First-principles data

Formula & Symmetry & Method & Result \\
\hline
trigonal CrSrTeO6 & P312 & DFT-r2SCAN & mean on site force constant (Sr) 94 N/m; mean on site force constant (Cr) 443 N/m; mean on site force constant (Te) 723 N/m; mean on site force constant (O) 234 N/m \\
tetragonal RhLaAs & I41md & DFT-r2SCAN & mean on site force constant (La) 74 N/m; mean on site force constant (Rh) 105 N/m; mean on site force constant (As) 140 N/m \\
monoclinic Co(HSeO3)2·2H2O & P21/c & r2SCAN+U+rVV10 & mean on site force constant (Co) 186 N/m; mean on site force constant (H) 245 N/m; mean on site force constant (Se) 551 N/m; mean on site force constant (O) 354 N/m \\
half-Heusler CoZrSb & F-43m & DFT-r2SCAN & mean on site force constant (Zr) 197 N/m; mean on site force constant (Co) 164 N/m; mean on site force constant (Sb) 196 N/m \\
orthorhombic La4O4S3 & Amm2 & DFT-r2SCAN & mean on site force constant (La) 191 N/m; mean on site force constant (O) 134 N/m; mean on site force constant (S) 94 N/m \\
fluorite CdF2 & Fm-3m & DFT-r2SCAN & mean on site force constant (Cd) 141 N/m; mean on site force constant (F) 91 N/m \\
tetragonal Bi3Ca5F & I4/mcm & r2SCAN+rVV10 & mean on site force constant (Ca) 65 N/m; mean on site force constant (Bi) 76 N/m; mean on site force constant (F) 71 N/m \\
triclinic C16H18Cs2N4O12V2 & P-1 & r2SCAN+rVV10 & mean on site force constant (Cs) 36 N/m; mean on site force constant (V) 734 N/m; mean on site force constant (C) 797 N/m; mean on site force constant (O) 396 N/m; mean on site force constant (N) 612 N/m; mean on site force constant (H) 241 N/m \\
cubic Sc4Au3LaO12 & Im-3 & DFT-r2SCAN & mean on site force constant (La) 161 N/m; mean on site force constant (Au) 432 N/m; mean on site force constant (Sc) 225 N/m; mean on site force constant (O) 199 N/m \\
LiNbO3-type lithium osmate & R3c & DFT-r2SCAN & mean on site force constant (Li) 62 N/m; mean on site force constant (Os) 563 N/m; mean on site force constant (O) 229 N/m \\
zavaritskite (bismuth oxyfluoride) & - & DFT-r2SCAN & mean on site force constant (Bi) 163 N/m; mean on site force constant (O) 121 N/m; mean on site force constant (F) 47 N/m \\
monoclinic Ca4BaSe5 & C2/m & r2SCAN+rVV10 & mean on site force constant (Ba) 96 N/m; mean on site force constant (Ca) 72 N/m; mean on site force constant (Se) 80 N/m \\